DFT results

Cs$_{2}$RbTl$_{2}$Br$_{7}$ (I4/mmm) / r2SCAN+rVV10 / volume of the conventional unit cell: 945.6 Å³ / number of atoms in the cell: 24